Computed values

Calculations on hole-type charge carriers in diarsenic pentasulfide (C2/c, #15) with r2SCAN with spin–orbit coupling yield a thermoelectric power at 300 K and a carrier density of 1e+18 cm⁻³ of 620 μV/K, a thermoelectric power at 300 K and a carrier density of 1e+19 cm⁻³ of 421 μV/K, a thermoelectric power at 300 K and a carrier density of 1e+20 cm⁻³ of 226 μV/K and a thermoelectric power at 300 K and a carrier density of 1e+21 cm⁻³ of 72 μV/K. Calculations on conduction-band electrons in BaSi₇N₁₀ (Pc, #7) with r2SCAN with spin–orbit coupling yield a thermoelectric power at 300 K and a carrier density of 1e+18 cm⁻³ of -476 μV/K, a thermoelectric power at 300 K and a carrier density of 1e+19 cm⁻³ of -280 μV/K, a thermoelectric power at 300 K and a carrier density of 1e+20 cm⁻³ of -109 μV/K and a thermoelectric power at 300 K and a carrier density of 1e+21 cm⁻³ of -21 μV/K. With HSE06 with spin–orbit coupling, we obtain for conduction-band electrons in ZnTiTeO₆ (P-31c, #163) a thermoelectric power at 300 K and a carrier density of 1e+18 cm⁻³ of -553 μV/K, a thermoelectric power at 300 K and a carrier density of 1e+19 cm⁻³ of -358 μV/K, a thermoelectric power at 300 K and a carrier density of 1e+20 cm⁻³ of -181 μV/K and a thermoelectric power at 300 K and a carrier density of 1e+21 cm⁻³ of -43 μV/K. With HSE06 with spin–orbit coupling, we obtain for conduction-band electrons in La₂ScRhO₆ (P2₁/c, #14) a thermoelectric power at 300 K and a carrier density of 1e+18 cm⁻³ of -610 μV/K, a thermoelectric power at 300 K and a carrier density of 1e+19 cm⁻³ of -415 μV/K, a thermoelectric power at 300 K and a carrier density of 1e+20 cm⁻³ of -242 μV/K and a thermoelectric power at 300 K and a carrier density of 1e+21 cm⁻³ of -102 μV/K. Calculations on hole-type charge carriers in silver tantalate (P4/mbm, #127) with r2SCAN with spin–orbit coupling yield a thermoelectric power at 300 K and a carrier density of 1e+18 cm⁻³ of 575 μV/K, a thermoelectric power at 300 K and a carrier density of 1e+19 cm⁻³ of 379 μV/K, a thermoelectric power at 300 K and a carrier density of 1e+20 cm⁻³ of 197 μV/K and a thermoelectric power at 300 K and a carrier density of 1e+21 cm⁻³ of 108 μV/K. With HSE06 with spin–orbit coupling, we obtain for hole-type charge carriers in C₁₂H₁₆Br₂N₂Na₂O₇S₂ (C2, #5) (remark: The holes are so heavy that they may hop rather than move in bands, which the calculation assumes) a thermoelectric power at 300 K and a carrier density of 1e+18 cm⁻³ of 779 μV/K, a thermoelectric power at 300 K and a carrier density of 1e+19 cm⁻³ of 581 μV/K, a thermoelectric power at 300 K and a carrier density of 1e+20 cm⁻³ of 381 μV/K and a thermoelectric power at 300 K and a carrier density of 1e+21 cm⁻³ of 175 μV/K. With r2SCAN with spin–orbit coupling, we obtain for conduction-band electrons in HgInAsSe (R3m, #160) (remark: The undoped crystal's own electrons and holes change the coefficient by 10 μV/K or more up to 10¹⁸ per cm³ at 300 K, up to 10¹⁸ at 600 K and up to 10¹⁹ at 900 K, and the second set's often at heavier doping and lower temperature too. Those values hang on the gap, and on giving electrons and holes the same relaxation time. r2SCAN can close a real gap) a thermoelectric power at 300 K and a carrier density of 1e+18 cm⁻³ of -93 μV/K and a thermoelectric power at 300 K and a carrier density of 1e+19 cm⁻³ of -44 μV/K. With HSE06 with spin–orbit coupling, we obtain for conduction-band electrons in Cd₅OS₄ (I-4m2, #119) a thermoelectric power at 300 K and a carrier density of 1e+18 cm⁻³ of -267 μV/K, a thermoelectric power at 300 K and a carrier density of 1e+19 cm⁻³ of -103 μV/K and a thermoelectric power at 300 K and a carrier density of 1e+20 cm⁻³ of -28 μV/K. Calculations on conduction-band electrons in rock-salt rubidium iodide with HSE06 with spin–orbit coupling yield a thermoelectric power at 300 K and a carrier density of 1e+18 cm⁻³ of -353 μV/K, a thermoelectric power at 300 K and a carrier density of 1e+19 cm⁻³ of -168 μV/K and a thermoelectric power at 300 K and a carrier density of 1e+20 cm⁻³ of -47 μV/K. Calculations on conduction-band electrons in Hg₃Se₂S (Cc, #9) with HSE06 with spin–orbit coupling yield a thermoelectric power at 300 K and a carrier density of 1e+18 cm⁻³ of -78 μV/K and a thermoelectric power at 300 K and a carrier density of 1e+19 cm⁻³ of -36 μV/K. With HSE06 with spin–orbit coupling, we obtain for conduction-band electrons in Cu₂Al₂TeS₃ (C2, #5) a thermoelectric power at 300 K and a carrier density of 1e+18 cm⁻³ of -328 μV/K, a thermoelectric power at 300 K and a carrier density of 1e+19 cm⁻³ of -148 μV/K and a thermoelectric power at 300 K and a carrier density of 1e+20 cm⁻³ of -46 μV/K. With HSE06 with spin–orbit coupling, we obtain for holes in MgAu2O4 (I41/a) a thermoelectric power at 300 K and a carrier density of 1e+18 cm⁻³ of 587 μV/K, a thermoelectric power at 300 K and a carrier density of 1e+19 cm⁻³ of 394 μV/K, a thermoelectric power at 300 K and a carrier density of 1e+20 cm⁻³ of 236 μV/K and a thermoelectric power at 300 K and a carrier density of 1e+21 cm⁻³ of 137 μV/K. With HSE06 with spin–orbit coupling, we obtain for hole-type charge carriers in LiBaBS₃ (P2₁/c, #14) a thermoelectric power at 300 K and a carrier density of 1e+18 cm⁻³ of 547 μV/K, a thermoelectric power at 300 K and a carrier density of 1e+19 cm⁻³ of 350 μV/K, a thermoelectric power at 300 K and a carrier density of 1e+20 cm⁻³ of 165 μV/K and a thermoelectric power at 300 K and a carrier density of 1e+21 cm⁻³ of 45 μV/K. Calculations on conduction-band electrons in Ca(HSeO₃)₂·H₂O (P-1, #2) with HSE06 with spin–orbit coupling yield a thermoelectric power at 300 K and a carrier density of 1e+18 cm⁻³ of -592 μV/K, a thermoelectric power at 300 K and a carrier density of 1e+19 cm⁻³ of -394 μV/K, a thermoelectric power at 300 K and a carrier density of 1e+20 cm⁻³ of -200 μV/K and a thermoelectric power at 300 K and a carrier density of 1e+21 cm⁻³ of -56 μV/K. With HSE06 with spin–orbit coupling, we obtain for hole-type charge carriers in AgGa₅Te₈ (C2, #5) a thermoelectric power at 300 K and a carrier density of 1e+18 cm⁻³ of 383 μV/K, a thermoelectric power at 300 K and a carrier density of 1e+19 cm⁻³ of 211 μV/K, a thermoelectric power at 300 K and a carrier density of 1e+20 cm⁻³ of 110 μV/K and a thermoelectric power at 300 K and a carrier density of 1e+21 cm⁻³ of 32 μV/K. With HSE06 with spin–orbit coupling, we obtain for hole-type charge carriers in BaCa₂MgSi₂O₈ (P-3, #147) (remark: The holes are so heavy that they may hop rather than move in bands, which the calculation assumes) a thermoelectric power at 300 K and a carrier density of 1e+18 cm⁻³ of 772 μV/K, a thermoelectric power at 300 K and a carrier density of 1e+19 cm⁻³ of 574 μV/K, a thermoelectric power at 300 K and a carrier density of 1e+20 cm⁻³ of 377 μV/K and a thermoelectric power at 300 K and a carrier density of 1e+21 cm⁻³ of 189 μV/K. Calculations on hole-type charge carriers in NbSiSb (P4/nmm, #129) with r2SCAN with spin–orbit coupling (remark: The undoped crystal's own electrons and holes change the coefficient by 10 μV/K or more up to 10²¹ per cm³ at 300 K, up to 10²¹ at 600 K and up to 10²¹ at 900 K, and the second set's often at heavier doping and lower temperature too. Those values, of which some even have their sign reversed, hang on the overlap, and on giving electrons and holes the same relaxation time. HSE06 gives these bands no gap) yield a thermoelectric power at 300 K and a carrier density of 1e+18 cm⁻³ of -7 μV/K, a thermoelectric power at 300 K and a carrier density of 1e+19 cm⁻³ of -7 μV/K, a thermoelectric power at 300 K and a carrier density of 1e+20 cm⁻³ of -7 μV/K and a thermoelectric power at 300 K and a carrier density of 1e+21 cm⁻³ of 3 μV/K. With HSE06 with spin–orbit coupling, we obtain for hole-type charge carriers in C₁₆H₁₆CdN₆O₈ (P-1, #2) a thermoelectric power at 300 K and a carrier density of 1e+18 cm⁻³ of 707 μV/K, a thermoelectric power at 300 K and a carrier density of 1e+19 cm⁻³ of 509 μV/K, a thermoelectric power at 300 K and a carrier density of 1e+20 cm⁻³ of 309 μV/K and a thermoelectric power at 300 K and a carrier density of 1e+21 cm⁻³ of 99 μV/K. With HSE06 with spin–orbit coupling, we obtain for conduction-band electrons in Ba₃SrCa₂Te₆ (C2/m, #12) a thermoelectric power at 300 K and a carrier density of 1e+18 cm⁻³ of -481 μV/K, a thermoelectric power at 300 K and a carrier density of 1e+19 cm⁻³ of -286 μV/K, a thermoelectric power at 300 K and a carrier density of 1e+20 cm⁻³ of -115 μV/K and a thermoelectric power at 300 K and a carrier density of 1e+21 cm⁻³ of -28 μV/K. With HSE06 with spin–orbit coupling, we obtain for holes in Rb2Pd(NO2)2Cl2 (Cmce) a thermoelectric power at 300 K and a carrier density of 1e+18 cm⁻³ of 693 μV/K, a thermoelectric power at 300 K and a carrier density of 1e+19 cm⁻³ of 495 μV/K, a thermoelectric power at 300 K and a carrier density of 1e+20 cm⁻³ of 296 μV/K and a thermoelectric power at 300 K and a carrier density of 1e+21 cm⁻³ of 97 μV/K. Calculations on hole-type charge carriers in antiperovskite Sc₃PbB with r2SCAN with spin–orbit coupling (remark: The undoped crystal's own electrons and holes change the coefficient by 10 μV/K or more up to 10²¹ per cm³ at 300 K, up to 10²¹ at 600 K and up to 10²¹ at 900 K, and the second set's often at heavier doping and lower temperature too. Those values hang on the overlap, and on giving electrons and holes the same relaxation time. r2SCAN can close a real gap. HSE06 gives these bands no gap) yield a thermoelectric power at 300 K and a carrier density of 1e+18 cm⁻³ of 40 μV/K, a thermoelectric power at 300 K and a carrier density of 1e+19 cm⁻³ of 40 μV/K, a thermoelectric power at 300 K and a carrier density of 1e+20 cm⁻³ of 42 μV/K and a thermoelectric power at 300 K and a carrier density of 1e+21 cm⁻³ of 33 μV/K. Calculations on electrons in 15R-ZnS (R3m) with HSE06 with spin–orbit coupling yield a thermoelectric power at 300 K and a carrier density of 1e+18 cm⁻³ of -290 μV/K and a thermoelectric power at 300 K and a carrier density of 1e+20 cm⁻³ of -32 μV/K. With r2SCAN with spin–orbit coupling, we obtain for holes in BaSrCu2S2F2 (P4mm) a thermoelectric power at 300 K and a carrier density of 1e+18 cm⁻³ of 651 μV/K, a thermoelectric power at 300 K and a carrier density of 1e+19 cm⁻³ of 453 μV/K, a thermoelectric power at 300 K and a carrier density of 1e+20 cm⁻³ of 257 μV/K and a thermoelectric power at 300 K and a carrier density of 1e+21 cm⁻³ of 75 μV/K. Calculations on hole-type charge carriers in AgBiSCl₂ (Cmcm, #63) with HSE06 with spin–orbit coupling yield a thermoelectric power at 300 K and a carrier density of 1e+18 cm⁻³ of 535 μV/K, a thermoelectric power at 300 K and a carrier density of 1e+19 cm⁻³ of 340 μV/K, a thermoelectric power at 300 K and a carrier density of 1e+20 cm⁻³ of 176 μV/K and a thermoelectric power at 300 K and a carrier density of 1e+21 cm⁻³ of 87 μV/K. Calculations on hole-type charge carriers in TlAlO₂ (Fd-3m, #227) with HSE06 with spin–orbit coupling yield a thermoelectric power at 300 K and a carrier density of 1e+18 cm⁻³ of 760 μV/K, a thermoelectric power at 300 K and a carrier density of 1e+19 cm⁻³ of 561 μV/K, a thermoelectric power at 300 K and a carrier density of 1e+20 cm⁻³ of 363 μV/K and a thermoelectric power at 300 K and a carrier density of 1e+21 cm⁻³ of 166 μV/K. Calculations on electrons in Ho2Be2SiO7 (P-421m) with r2SCAN with spin–orbit coupling yield a thermoelectric power at 300 K and a carrier density of 1e+18 cm⁻³ of -426 μV/K, a thermoelectric power at 300 K and a carrier density of 1e+19 cm⁻³ of -234 μV/K, a thermoelectric power at 300 K and a carrier density of 1e+20 cm⁻³ of -81 μV/K and a thermoelectric power at 300 K and a carrier density of 1e+21 cm⁻³ of -14 μV/K. With r2SCAN with spin–orbit coupling, we obtain for conduction-band electrons in Ba₅Si₈O₂₁ (C2/c, #15) a thermoelectric power at 300 K and a carrier density of 1e+18 cm⁻³ of -397 μV/K, a thermoelectric power at 300 K and a carrier density of 1e+19 cm⁻³ of -207 μV/K and a thermoelectric power at 300 K and a carrier density of 1e+20 cm⁻³ of -63 μV/K. With HSE06 with spin–orbit coupling, we obtain for electrons in Cu3TaTe4 (P-43m) a thermoelectric power at 300 K and a carrier density of 1e+18 cm⁻³ of -620 μV/K, a thermoelectric power at 300 K and a carrier density of 1e+19 cm⁻³ of -422 μV/K, a thermoelectric power at 300 K and a carrier density of 1e+20 cm⁻³ of -228 μV/K and a thermoelectric power at 300 K and a carrier density of 1e+21 cm⁻³ of -65 μV/K. With r2SCAN with spin–orbit coupling, we obtain for conduction-band electrons in calcium pentahydridoaluminate (P2₁/c, #14) a thermoelectric power at 300 K and a carrier density of 1e+18 cm⁻³ of -461 μV/K, a thermoelectric power at 300 K and a carrier density of 1e+19 cm⁻³ of -266 μV/K and a thermoelectric power at 300 K and a carrier density of 1e+20 cm⁻³ of -102 μV/K. Calculations on holes in AgHg2InS4 (Cm) with r2SCAN with spin–orbit coupling (remark: The undoped crystal's own electrons and holes change the coefficient by 10 μV/K or more up to 10¹⁹ per cm³ at 300 K, up to 10²⁰ at 600 K and up to 10²⁰ at 900 K, and the second set's often at heavier doping and lower temperature too. Those values, of which some even have their sign reversed, hang on the gap, and on giving electrons and holes the same relaxation time. r2SCAN usually makes a gap too narrow. HSE06 gives these bands a gap of 0.68 eV) yield a thermoelectric power at 300 K and a carrier density of 1e+18 cm⁻³ of -13 μV/K, a thermoelectric power at 300 K and a carrier density of 1e+19 cm⁻³ of 264 μV/K, a thermoelectric power at 300 K and a carrier density of 1e+20 cm⁻³ of 142 μV/K and a thermoelectric power at 300 K and a carrier density of 1e+21 cm⁻³ of 44 μV/K. With r2SCAN with spin–orbit coupling, we obtain for holes in Mg4P6N12S (I-43m) (remark: The holes are so heavy that they may hop rather than move in bands, which the calculation assumes) a thermoelectric power at 300 K and a carrier density of 1e+18 cm⁻³ of 811 μV/K, a thermoelectric power at 300 K and a carrier density of 1e+19 cm⁻³ of 613 μV/K, a thermoelectric power at 300 K and a carrier density of 1e+20 cm⁻³ of 414 μV/K and a thermoelectric power at 300 K and a carrier density of 1e+21 cm⁻³ of 216 μV/K. Calculations on hole-type charge carriers in Mg₂CdTeSe₂ (Cmc2₁, #36) with HSE06 with spin–orbit coupling yield a thermoelectric power at 300 K and a carrier density of 1e+18 cm⁻³ of 558 μV/K, a thermoelectric power at 300 K and a carrier density of 1e+19 cm⁻³ of 364 μV/K, a thermoelectric power at 300 K and a carrier density of 1e+20 cm⁻³ of 192 μV/K and a thermoelectric power at 300 K and a carrier density of 1e+21 cm⁻³ of 62 μV/K.